orthorhombic InNHF (P2_12_12_1) by HSE06+D3 -> formation energy from the elements -1.08 eV atom⁻¹